Computed values

[M06-HF] lithium yttrium rhodium oxide (Li2YRhO4) [P2/m]: calculated smallest direct gap = 11.47 eV
[HSE06] Cu2ScLaCa2Se6 [Pm]: calculated smallest direct gap = 1.360 eV
[r²SCAN] barium tungsten oxide (BaWO4) [I41/amd]: calculated smallest direct gap = 4.956 eV
[PBEsol+D3] Ga2SiSe [I-42d], -1% biaxial strain in the (100) plane: calculated smallest direct gap = 1.110 eV